{"formula": "SnLiNO", "sg": "Pmmn", "case": "in the unit cell of LiTiNO", "xc": "HSE06", "calculated minimum direct energy gap [eV]": 3.636}
{"formula": "PtTi2", "sg": "I4/mmm", "xc": "PBEsol", "C13 [GPa]": 137.1, "C33 [GPa]": 235.7, "C44 [GPa]": 104.1, "ν_VRH": 0.305, "isotropic aggregate VP [km s⁻¹]": 5.215, "polycrystalline transverse sound velocity [km s⁻¹]": 2.762}